- RbAgHgTe2 (I-4m2): r2SCAN+rVV10 cell volume V (10 atoms) 315.5 Å³
- RbAgInF6 (C2): SCAN+rVV10 unit cell volume (18 atoms) 335.0 Å³
- MnGe3S2Te2 (R-3m): GGA-PBEsol unit cell volume (hexagonal axes) 517.7 Å³, number of atoms in the cell 24
- Ta2WS6 (Cm): PBE+D3(BJ) cell volume V 326.5 Å³, number of formula units Z 2
- indium monoantimonide (InSb) (P4/nmm): HSE06+D3(BJ) volume of the conventional unit cell 106.0 Å³, number of atoms in the cell 4, volume per atom 26.49 Å³
- In7P2As5 (R3m): r²SCAN conventional cell volume (hexagonal axes, Z = 3) 1163 Å³, volume per atom 27.69 Å³
- CrSbO4 (I41md): r2SCAN+U unit cell volume (24 atoms) 259.9 Å³
- LaNi4Ga2Al (R-3m): GGA-PBEsol volume of the conventional unit cell (hexagonal axes) 352.9 Å³, number of atoms in the cell 24, volume per atom 14.71 Å³